Calculated properties

HSEsol predicts that Ba3SrSc2Ta2O12 (Pn-3m) has a static ε_r of 45.3.